Simulation summary

Q: What does hybrid DFT (HSE06) give for Mo2FePt9 in #123?
A: The volume of the conventional unit cell (12 atoms) is 181.1 Å³ and the volume per atom is 15.10 Å³.

Q: What does DFT (r2SCAN) give for BeGaBO4 in #82?
A: The cell volume (14 atoms) is 120.5 Å³.

Task: estimate the DFT (PBEsol) result for TiNbCo6 in #225.
Answer: volume of the unit cell (32 atoms) 359.3 Å³

Q: What does PET-OMat-S (machine-learned potential) give for CrNbS4 in #65?
A: The volume of the unit cell (12 atoms) is 231.2 Å³.

Q: What does DFT (r2SCAN) give for Y6In2O in #225?
A: The volume of the unit cell is 913.0 Å³ and the number of formula units Z is 4.

Task: estimate the DFT (r2SCAN) result for Cu2Bi2Te in #164.
Answer: unit cell volume (Z = 2) 277.2 Å³

Q: What does DFT (PBEsol) give for Ni4NbZrSi4 in #65?
A: The cell volume V is 260.5 Å³, the number of atoms in the cell is 20 and the volume per atom is 13.03 Å³.

Task: estimate the DFT (r2SCAN) result for TiWAlC in #187.
Answer: conventional cell volume (8 atoms) 107.0 Å³

Q: What does DFT (PBEsol) give for BaSr2CaO4 in P4/mmm?
A: The unit cell volume is 138.2 Å³ and the number of atoms in the cell is 8.

Q: What does r²SCAN+rVV10 give for NaPt2Se3 in #166?
A: The unit cell volume (hexagonal axes) is 808.9 Å³ and the number of formula units Z is 6.

Task: estimate the DFT-LDA result for Ga2AlN3 in #156.
Answer: cell volume 64.97 Å³ and number of atoms in the cell 6

Q: What does DFT (r2SCAN) give for strontium copper titanate in #204?
A: The unit cell volume (Z = 2) is 409.2 Å³.

Q: What does DFT (r2SCAN) give for V3Mo3Ge2 in #25?
A: The unit cell volume (8 atoms) is 113.5 Å³ and the volume per atom is 14.19 Å³.

Q: What does DFT (PBEsol) give for BaIr2Sn2 in P4/nmm?
A: The unit cell volume is 227.1 Å³ and the number of atoms in the cell is 10.

Q: What does MACE-MPA-0 (machine-learned potential) give for Pb3HgMgTe5 in R3m?
A: The cell volume V (hexagonal axes, Z = 3) is 970.1 Å³.

Q: What does AM05 give for cubic boron phosphide?
A: The volume of the unit cell (8 atoms) is 92.29 Å³.